{"compound": "hexagonal NiSe", "method": "DFT-PBE", "cell volume V [Å³]": 61.95, "number of formula units Z": 2}
{"compound": "triclinic BaGa2GeSe6", "space_group": "No. 1", "method": "DFT-r2SCAN", "cell volume V [Å³]": 273.3, "number of formula units Z": 1, "volume per atom [Å³]": 27.33}
{"compound": "tetragonal VNi2Al3", "space_group": "No. 123", "method": "OFR2", "cell volume V [Å³]": 74.59, "number of atoms in the cell": 6, "volume per atom [Å³]": 12.43}
{"compound": "monoclinic Cd2AgInS4", "space_group": "No. 8", "method": "DFT-r2SCAN", "cell volume V (Z = 2) [Å³]": 400.9, "volume per atom [Å³]": 25.06}